{"compound": "CdMgP4Sn2", "space_group": "I-4, no. 82", "system": "n-type conduction", "method": "HSE06 with spin–orbit coupling", "maximum power factor divided by relaxation time at 300 K with a Seebeck coefficient magnitude of at least 100 μV/K [×10¹⁰ W/(m K² s)]": 1.4}
{"compound": "IrOSr6", "space_group": "P-31m, no. 162", "system": "+1.6% uniaxial strain along [0001]", "method": "PET-OMAD-S (machine-learned potential)", "E_strained − E_unstrained [meV atom⁻¹]": 1.747, "σ (uniaxial, tension positive) [GPa]": 0.897}